Computed values

According to DFT-r2SCAN, Hf$_{6}$Pt$_{7}$Al$_{16}$ (Fm-3m, #225) has a F$_{vib}$ including zero-point energy at 50 K of 40 meV atom⁻¹, a F$_{vib}$ including zero-point energy at 100 K of 36 meV atom⁻¹, a F$_{vib}$ including zero-point energy at 200 K of 20 meV atom⁻¹, a F$_{vib}$ including zero-point energy at 298 K of -5 meV atom⁻¹, a F$_{vib}$ including zero-point energy at 600 K of -126 meV atom⁻¹ and a F$_{vib}$ including zero-point energy at 1000 K of -344 meV atom⁻¹. According to DFT-HSE06, Mg2CdSe3 (C2/m) has a computed bandgap of 1.4 eV. At the DFT-r2SCAN level, μ-Ta$_{6}$Fe$_{7}$ shows a V/N of 14 Å3/atom. According to DFT-HSE06, a vanadium-for-calcium substitution in fluorite calcium fluoride has a trap level E$_{t}$ − E$_{v}$ (+2/+3) of 0.88 eV, a trap depth E$_{c}$ − E$_{t}$ (+2/+3) of 8.57 eV, a trap level E$_{t}$ − E$_{v}$ (+1/+2) of 1.99 eV, a trap depth E$_{c}$ − E$_{t}$ (+1/+2) of 7.46 eV, a trap level E$_{t}$ − E$_{v}$ (0/+1) of 5.46 eV and a trap depth E$_{c}$ − E$_{t}$ (0/+1) of 3.99 eV.